When tetragonal intermetallic La2MgPd4Sn3 [P-4m2, no. 115] is calculated with r2SCAN meta-GGA, the E_f is -0.85 eV per atom.